r2SCAN+U run on strontium calcium vanadium oxide Sr3CaV4O12 (P2/m, #10) finished: convex hull distance ΔE_hull = 32 meV atom⁻¹, calculated density = 5.11 g/cm³